r²SCAN+rVV10 gives Ti (10-11)/orthorhombic perovskite BaTiO3 (100) (remark: this method failed a lab check: work of separation) an interfacial work of separation of 3.34 J/m2.
r²SCAN predicts that CuP2 (P21/c) has a number of electrons in occupied 3d states per Cu atom of 9.7, a copper 3d band centre (filled states only, valence band top at zero) of -2.95 eV, a number of electrons in occupied 3p states per P atom of 3.6 and a phosphorus 3p band centre (filled states only, valence band top at zero) of -4.80 eV.
r²SCAN+rVV10 predicts that P63/mmc NbSe2(0001) on Pm-3m TbMg(111) has an interfacial work of separation of 2.39 J/m2, a smallest cross-interface atomic separation of 2.62 angstrom and a V_CPD of 2.27 eV.
r²SCAN predicts that the (102) surface of Al2SiTe (I-42d) has a surface energy γ of 0.77 J/m2.
r²SCAN predicts that CsAlF4 (P-62m) has a largest component of the Pockels tensor of 1.48 pm/V, a largest product of the cubed refractive index and the Pockels coefficient of 4.37 pm/V and a maximum electro-optic figure of merit n³r/ε (ε along the field) of 0.77 pm/V.
r²SCAN gives Zr3Ti3Sn2Pb (P-62m) a N(E) within ~0.4 eV of E_F of 0.680 states/eV per atom.
r²SCAN predicts that Tc2FeB2 (P4/mbm) has a highest magnetic moment on any atom of 2.85 Bohr magnetons, a saturation magnetisation μ_0M_s of 0.00 T, a magnitude of the spin polarisation of the Fermi-level density of states of 0.00 % and a min(E_non-FM) − E_FM of -79 meV per magnetic atom.
PBEsol gives Rb2CaI3Cl (Immm) (remark: without LO-TO splitting) a highest optical phonon frequency at Γ of 286 cm⁻¹.
r²SCAN predicts that CoFe3Ni8 (Fmmm) has a N(E) within ~0.4 eV of E_F of 0.641 states/eV per atom, a spin polarisation near the Fermi level of -57.65 % and a largest local spin magnetic moment μ_spin of 3.119 Bohr magnetons.
r²SCAN predicts that La5CuPb3 (P63/mcm) has a resistivity–mean free path product along the worst axis of 83.2 ×10⁻¹⁶ Ω m² and a current spin polarization of 68 %.
HSE06 + spin-orbit coupling predicts that Re4Si7 (Cm) has an undoped σ/τ along the least conducting axis at 300 K of 0.0073 ×10¹⁸ per Ω m s, an undoped σ/τ along the least conducting axis at 600 K of 0.30 ×10¹⁸ per Ω m s and an undoped σ/τ along the least conducting axis at 900 K of 1.4 ×10¹⁸ per Ω m s.
PBEsol gives Cu (R-3m) (remark: doubtful: the k-mesh, or the interpolation on it, may be too coarse) a linear thermal expansion coefficient perpendicular to the c axis at 300 K of 13.79 ppm/K and a linear thermal expansion coefficient parallel to the c axis at 300 K of 14.85 ppm/K. Experiment gives Cu (Fm-3m) a linear thermal expansion coefficient of 17 10⁻⁶/K (mean value). Experiment gives Cu (cubic, Fm-3m) a linear thermal expansion coefficient of 17 10⁻⁶/K (298 K).
r²SCAN gives Co2TiGa (P4/mmm) a μ_Co of 0.89 Bohr magnetons and a μ_Ti of -0.38 Bohr magnetons.
r²SCAN+rVV10 gives Rb2PaCl6 (P-3m1) a Cl NQCC (absolute value) of 4.99 MHz and a highest-frequency Cl NQR line of 2.67 MHz.
r²SCAN predicts that CoGa4Al (I4/mcm) has an average interband dielectric loss factor ε″ over the 800–2500 nm band of 31.
HSE06 gives a configurationally random alloy of Bi2Te2Se0.867S0.133 (R-3m) a calculated band gap of 0.70 eV.
r²SCAN predicts that SrAu2InGa (I-4m2) has a CIELAB lightness of 87, a redness (a*) of -3, a CIELAB b* (+ yellow, − blue) of 10 and a C* of 10.
r²SCAN+rVV10 predicts that InAlSe3 (P61) has an E_f of -0.85 eV per atom.
r²SCAN predicts that K2TlVO4 (Pmmn) has a number of electrons in occupied 3d states per V atom of 3.0, a vanadium 3d band centre (filled states only, valence band top at zero) of -2.82 eV, a number of electrons in occupied 2p states per O atom of 4.9 and an oxygen 2p band centre (filled states only, valence band top at zero) of -1.77 eV.
HSE06 predicts that Cs3AuO (P63/mmc) has a calculated band gap of 2.44 eV.
r²SCAN+rVV10 gives AcH2 (111)/Cu (111) an interfacial work of separation of 2.01 J/m2, a smallest cross-interface atomic separation of 1.75 angstrom and a V_CPD of -2.73 eV.
r²SCAN+rVV10 predicts that YMgZn11 (C2/m) (middle pair) has a N(E) within ~0.4 eV of E_F of 0.219 states/eV per atom and a pair binding energy (negative = bound) of -0.042 eV.
r²SCAN+U+rVV10 predicts that RbMgMoCl6 (P312) has a saturation magnetisation μ_0M_s of 0.13 T.
r²SCAN+rVV10 predicts that C30H22N6 (P-1) has a mean atoms-in-molecules (AIM) basin volume for C of 10.6 Å3, a mean atoms-in-molecules (AIM) basin volume for H of 5.8 Å3 and a mean atoms-in-molecules (AIM) basin volume for N of 18.9 Å3.